With r²SCAN, we obtain for La3Ir2Pd2Sn4 (Immm) a permittivity at 633 nm (ε1) of 3.5 and a permittivity at 633 nm (ε2) of 15.
With r²SCAN, we obtain for Mg2Cu6P5 (I4/mmm) a states at the Fermi level per eV per atom of its element (Cu 3d) of 0.11 and a states at the Fermi level per eV per atom of its element (P 3p) of 0.29.
With r²SCAN with spin–orbit coupling, we obtain for electron transport in half-Heusler HfIrBi (F-43m) (remark: The undoped crystal's own electrons and holes change the coefficient by 10 μV/K or more up to 10¹⁹ per cm³ at 300 K, up to 10¹⁹ at 600 K and up to 10¹⁹ at 900 K, and the second set's often at heavier doping and lower temperature too. Those values hang on the gap, and on giving electrons and holes the same relaxation time. HSE06 gives these bands no gap) a highest power factor over relaxation time (300 K) of 1.2 ×10¹⁰ W/(m K² s), a highest power factor over relaxation time (600 K) of 3.9 ×10¹⁰ W/(m K² s) and a highest power factor over relaxation time (900 K) of 8.4 ×10¹⁰ W/(m K² s).
Calculations on YMnGa6 (P4/mmm) with r²SCAN yield an electrons per atom (filled shells, Y 4d) of 2.0, a band centre from the Fermi level (filled shells, Y 4d) of -2.81 eV, an electrons per atom (filled shells, Mn 3d) of 5.7, a band centre from the Fermi level (filled shells, Mn 3d) of -2.84 eV, an electrons per atom (filled shells, Ga 4s) of 1.0 and a band centre from the Fermi level (filled shells, Ga 4s) of -6.90 eV.
Calculations on Ba2YbSbO6 (Fm-3m) with r²SCAN yield a magnetisation of 0.079 T.
Calculations on Fe2Co2Ni3 (C2/m) with r²SCAN yield a magnetisation of 1.73 T and a spin polarisation at Fermi level of -68 %.
Calculations on Sn3Pb5 (P-43m) with PET-MAD-S 1.6 (machine-learned potential) yield a bulk modulus of 36 GPa.
With r²SCAN, we obtain for spinel Hf3N4 a mean on site force constant (Hf) of 310 N/m and a mean on site force constant (N) of 233 N/m.
Calculations on Cr8Rh (I4/mmm) with PBEsol+DMFT at 600 K with a fixed double counting yield a magnetic ions' share of the states at the poorer edge of the gap by DMFT, taken as 0 if there is no gap or a wide band sets it of 0.00 %.
With r²SCAN, we obtain for LiVTe2 (C2/m) an interband ε2 (3 eV) of 8.2 and an interband ε2 (5 eV) of 6.2.
Calculations on Tl2CdGeTe4 (I-42m) with r²SCAN+rVV10 and r²SCAN yield a largest shear thickness coupling k2 of 5.0 %, a largest clamped film e31f of 0.50 C/m² and a largest harvesting figure of 0.94 GPa.
Calculations on ZrSnO4 (I-4m2) with HSE06+BSE yield a binding energy of the lowest direct exciton of 0.444 eV, an energy of the lowest bright exciton of 4.766 eV and a refractive index at 589 nm with excitons of 2.081.
With r²SCAN+U, we obtain for Tl2CdMoF6 (Fm-3m) a wavelength (dip in reflectance) of 460 nm and a reflectance (dip in reflectance) of 2 %.
Calculations on CuMnTeO6 (P42nm) with r²SCAN+U yield a bulk over shear modulus of 2.61, a longitudinal sound speed of 6.91 km/s, a transverse sound speed of 3.48 km/s, a mean sound speed of 3.90 km/s, a Debye temperature of 532 K and a minimum lattice thermal conductivity of 1.6 W/(m K).
Calculations on defect chalcopyrite CdAl2Se4 (I-4) (on the lattice of MgAl2Se4) with SOGGA yield a lowest optical phonon at the zone centre (negative if imaginary) of 64.27 cm⁻¹, a mean electronic relative permittivity of 6.663, a long-wavelength refractive index (mean over directions) of 2.581 and a birefringence (extraordinary less ordinary index) of -0.027.
With r²SCAN, we obtain for Ba3Ir2Sn4 (C2/m) a shear modulus of 19.9 GPa, a Young's modulus of 52.0 GPa, a Poisson ratio of 0.31, a density of 7.77 g/cm³, a hydrostatic bulk modulus of 41.1 GPa and a universal anisotropy index of 1.7.